Crystal & Symmetry & Theory & Remark & K/μ & v_l [km/s] & v_t [km/s] & Average sound speed v_avg [km/s] & Characteristic Debye temperature Θ [K] & Amorphous limit of the lattice thermal conductivity [W/m·K] \\
\hline
Sc4Ga3Ge & Pmm2 & r2SCAN & metallic, and in good metals electrons carry most of the heat & 1.54 & 5.78 & 3.40 & 3.77 & 416 & 0.96 \\
Y5P4O & I4 & r2SCAN & metallic, and in good metals electrons carry most of the heat & 1.43 & 5.98 & 3.59 & 3.97 & 426 & 0.95 \\